Simulation summary

Crystal & Space group & Method & Remark & Total spin moment [μB per formula unit] \\
\hline
V$_{2}$Rb$_{3}$O$_{2}$F$_{7}$ & C2/c & PBE+U & another spin order may be lower & 2.00 \\